Simulation summary

Calculations on C2H3AgN6O2 (#14) with r2SCAN+rVV10 yield an elastic constant (C11) of 78.4 GPa, an elastic constant (C12) of 32.3 GPa, an elastic constant (C13) of 13.3 GPa, an elastic constant (C22) of 94.4 GPa, an elastic constant (C23) of 6.9 GPa and an elastic constant (C33) of 35.2 GPa.

With r²SCAN, we obtain for BaPd<sub>3</sub>Ge (Imma) an elastic constant (C11) of 119 GPa, an elastic constant (C12) of 54.2 GPa, an elastic constant (C13) of 80.7 GPa, an elastic constant (C22) of 115 GPa, an elastic constant (C23) of 79.1 GPa and an elastic constant (C33) of 119 GPa.

With r²SCAN, we obtain for La<sub>2</sub>CuSbS<sub>5</sub> (Ima2) an elastic constant (C11) of 124 GPa, an elastic constant (C12) of 46.8 GPa, an elastic constant (C13) of 53.1 GPa, an elastic constant (C22) of 102 GPa, an elastic constant (C23) of 39.4 GPa and an elastic constant (C33) of 95.1 GPa.

With r2SCAN+U, we obtain for TaVO4 (P2/c) an elastic constant (C11) of 304 GPa, an elastic constant (C12) of 183 GPa, an elastic constant (C13) of 169 GPa, an elastic constant (C22) of 345 GPa, an elastic constant (C23) of 141 GPa and an elastic constant (C33) of 357 GPa.

Calculations on Ba2Pd2Zn3 (C2/m) with r²SCAN yield an elastic constant (C44) of 40.3 GPa, an elastic constant (C55) of 22.3 GPa, an elastic constant (C66) of 19.2 GPa, an elastic constant (C15) of -7.5 GPa, an elastic constant (C25) of 4.4 GPa and an elastic constant (C35) of 9.7 GPa.

With r²SCAN, we obtain for BaPd<sub>2</sub>Al<sub>2</sub> (I4/mmm) an elastic constant (C11) of 90.0 GPa, an elastic constant (C12) of 41.1 GPa, an elastic constant (C13) of 39.0 GPa, an elastic constant (C33) of 53.8 GPa, an elastic constant (C44) of 30.8 GPa and an elastic constant (C66) of 11.7 GPa.

With r²SCAN, we obtain for Cu<sub>3</sub>Ni<sub>3</sub>S<sub>8</sub> (R-3m) an elastic constant (C11) of 167 GPa, an elastic constant (C12) of 83.8 GPa, an elastic constant (C13) of 74.1 GPa, an elastic constant (C33) of 165 GPa, an elastic constant (C44) of 27.2 GPa and an elastic constant (C14) of 8.3 GPa.

With r²SCAN, we obtain for NdZnSn (P6<sub>3</sub>/mmc) an elastic constant (C11) of 145 GPa, an elastic constant (C12) of 40.6 GPa, an elastic constant (C13) of 43.6 GPa, an elastic constant (C33) of 82.9 GPa and an elastic constant (C44) of 57.6 GPa.

Calculations on C<sub>5</sub>H<sub>13</sub>Cl<sub>3</sub>N<sub>2</sub>Zn (P2<sub>1</sub>) with r2SCAN+rVV10 yield an elastic constant (C46) of 0.5 GPa.

With r2SCAN+rVV10, we obtain for C12H22O4Pb (P-1) an elastic constant (C24) of 0.1 GPa, an elastic constant (C25) of -0.4 GPa, an elastic constant (C26) of -0.6 GPa, an elastic constant (C34) of 2.6 GPa, an elastic constant (C35) of -0.9 GPa and an elastic constant (C36) of 0.6 GPa.

With r²SCAN, we obtain for monoclinic Pt<sub>3</sub>Si an elastic constant (C46) of 5.6 GPa.

With r²SCAN, we obtain for Sr2MgRh4Sb3 (P-4m2) an elastic constant (C11) of 132 GPa, an elastic constant (C12) of 71.4 GPa, an elastic constant (C13) of 90.5 GPa, an elastic constant (C33) of 142 GPa, an elastic constant (C44) of 41.7 GPa and an elastic constant (C66) of 34.1 GPa.

Calculations on YSc<sub>4</sub>Ni<sub>5</sub> (P4/mmm) with r²SCAN yield an elastic constant (C11) of 174 GPa, an elastic constant (C12) of 81.7 GPa, an elastic constant (C13) of 72.7 GPa, an elastic constant (C33) of 191 GPa, an elastic constant (C44) of 42.6 GPa and an elastic constant (C66) of 47.2 GPa.

Calculations on CaScMg<sub>6</sub> (P-6m2) with r²SCAN yield an elastic constant (C11) of 58.3 GPa, an elastic constant (C12) of 37.6 GPa, an elastic constant (C13) of 17.1 GPa, an elastic constant (C33) of 85.2 GPa and an elastic constant (C44) of 21.8 GPa.

Calculations on Nb<sub>12</sub>AlSn<sub>3</sub> (Pmmm) with r²SCAN yield an elastic constant (C44) of 31.6 GPa, an elastic constant (C55) of 30.0 GPa and an elastic constant (C66) of 29.7 GPa.

Calculations on Li<sub>2</sub>W<sub>2</sub>O<sub>7</sub> (P-1) with r²SCAN yield an elastic constant (C45) of -2.0 GPa, an elastic constant (C46) of -0.4 GPa and an elastic constant (C56) of -13.6 GPa.

Calculations on SrSnSiO<sub>5</sub> (C2/c) with r²SCAN yield an elastic constant (C11) of 203 GPa, an elastic constant (C12) of 72.8 GPa, an elastic constant (C13) of 62.8 GPa, an elastic constant (C22) of 315 GPa, an elastic constant (C23) of 92.9 GPa and an elastic constant (C33) of 215 GPa.

With r²SCAN, we obtain for LiCoAs (P4/nmm) an elastic constant (C11) of 140 GPa, an elastic constant (C12) of 15.9 GPa, an elastic constant (C13) of 35.7 GPa, an elastic constant (C33) of 99.7 GPa, an elastic constant (C44) of 25.0 GPa and an elastic constant (C66) of 62.4 GPa.

With r²SCAN, we obtain for Y<sub>5</sub>Ru<sub>19</sub>P<sub>12</sub> (P-62m) an elastic constant (C11) of 343 GPa, an elastic constant (C12) of 196 GPa, an elastic constant (C13) of 154 GPa, an elastic constant (C33) of 321 GPa and an elastic constant (C44) of 122 GPa.

Calculations on HfNi<sub>6</sub>Ge<sub>4</sub> (P-6m2) with r²SCAN yield an elastic constant (C11) of 248 GPa, an elastic constant (C12) of 150 GPa, an elastic constant (C13) of 140 GPa, an elastic constant (C33) of 271 GPa and an elastic constant (C44) of 76.8 GPa.

With r²SCAN, we obtain for SrMgSn(PO<sub>4</sub>)<sub>2</sub> (P-1) an elastic constant (C44) of 23.4 GPa, an elastic constant (C55) of 28.1 GPa, an elastic constant (C66) of 30.0 GPa, an elastic constant (C14) of -1.6 GPa, an elastic constant (C15) of -25.4 GPa and an elastic constant (C16) of -15.1 GPa.

With r²SCAN, we obtain for Hf<sub>3</sub>CP (Cmcm) an elastic constant (C11) of 359 GPa, an elastic constant (C12) of 109 GPa, an elastic constant (C13) of 101 GPa, an elastic constant (C22) of 260 GPa, an elastic constant (C23) of 124 GPa and an elastic constant (C33) of 343 GPa.

With r²SCAN, we obtain for V<sub>5</sub>P<sub>2</sub>N (Pbam) an elastic constant (C11) of 321 GPa, an elastic constant (C12) of 161 GPa, an elastic constant (C13) of 171 GPa, an elastic constant (C22) of 437 GPa, an elastic constant (C23) of 164 GPa and an elastic constant (C33) of 377 GPa.

Calculations on SC16 GaAs (Pa-3) with r²SCAN yield an elastic constant (C11) of 136 GPa, an elastic constant (C12) of 34.2 GPa and an elastic constant (C44) of 52.0 GPa.

Calculations on C<sub>10</sub>H<sub>16</sub>Cl<sub>2</sub>N<sub>4</sub>O<sub>8</sub> (P-1) with r2SCAN+rVV10 yield an elastic constant (C45) of -2.4 GPa, an elastic constant (C46) of 0.6 GPa and an elastic constant (C56) of -0.9 GPa.

With r²SCAN, we obtain for MgPd<sub>2</sub>In (Cmcm) an elastic constant (C44) of 13.1 GPa, an elastic constant (C55) of 65.3 GPa and an elastic constant (C66) of 66.9 GPa.

With r²SCAN, we obtain for cuprite Cu<sub>2</sub>O an elastic constant (C11) of 139 GPa, an elastic constant (C12) of 121 GPa and an elastic constant (C44) of 6.6 GPa. Experiment gives it a C11 of 126.1 GPa (cuprite, 293 K), a C12 of 108.6 GPa (cuprite, 293 K) and a C44 of 10.9 GPa (cubic).

With r²SCAN, we obtain for Ce2AlGe6 (C2/m) an elastic constant (C46) of -0.6 GPa.

Calculations on Ni<sub>3</sub>Rh<sub>4</sub> (Cm) with r²SCAN yield an elastic constant (C11) of 395 GPa, an elastic constant (C12) of 183 GPa, an elastic constant (C13) of 129 GPa, an elastic constant (C22) of 326 GPa, an elastic constant (C23) of 180 GPa and an elastic constant (C33) of 376 GPa.

With r²SCAN, we obtain for GeSe (R3m) an elastic constant (C11) of 96.0 GPa, an elastic constant (C12) of 27.7 GPa, an elastic constant (C13) of 22.7 GPa, an elastic constant (C33) of 22.8 GPa, an elastic constant (C44) of 28.3 GPa and an elastic constant (C14) of -18.5 GPa.

With r²SCAN, we obtain for CdBeSe<sub>2</sub> (Pmc2<sub>1</sub>) an elastic constant (C44) of 25.8 GPa, an elastic constant (C55) of 22.9 GPa and an elastic constant (C66) of 22.0 GPa.

With r²SCAN, we obtain for ScPd<sub>4</sub>Zn<sub>3</sub> (R-3m) (remark: elastically unstable) an elastic constant (C11) of 211 GPa, an elastic constant (C12) of 127 GPa, an elastic constant (C13) of 97.8 GPa, an elastic constant (C33) of 244 GPa, an elastic constant (C44) of 14.4 GPa and an elastic constant (C14) of -34.2 GPa.